Simulation summary

1. Ti3Rh2Pt in P4/mmm, at the lattice parameters of Sc3Rh2Pt: SOGGA11 computed electronic band gap 0.00 eV
2. CaZr5N6 in C2/m: r²SCAN visible light transmission (VLT) through a 10 nm film 81 %, spectral width of the indefinite-permittivity range 0.00 eV, mean imaginary part of the interband dielectric function from 800 to 2500 nm 25
3. KNaPb2Br6 in R3: r2SCAN+rVV10 average partial charge on potassium by Bader partitioning 0.84 e, average partial charge on sodium by Bader partitioning 0.88 e, average partial charge on lead by Bader partitioning 1.21 e, average partial charge on bromine by Bader partitioning -0.69 e
4. Ca5P8 in C2/m, C_P, atomic position 4i: 0.45, 0, 0.34: HSE (remark: further charges may be stable) transition level (+/-) above Ev 0.84 eV, transition level (+/-) below Ec 1.04 eV